formula	space group	theory	remark	result
TaCo	#221	optB88-vdW	not the ground state	volume of the conventional unit cell 29.02 Å³; number of atoms in the cell 2
CsAlH2	#63	PET-OMat-S+D3(BJ) (machine-learned potential)	-	volume of the conventional unit cell (Z = 4) 370.1 Å³
NiPt	P2/m	PBEsol	-	volume of the conventional unit cell 154.5 Å³; number of formula units Z 6
lithium zinc iodide	#31	r2SCAN+rVV10	-	volume of the conventional unit cell (14 atoms) 477.8 Å³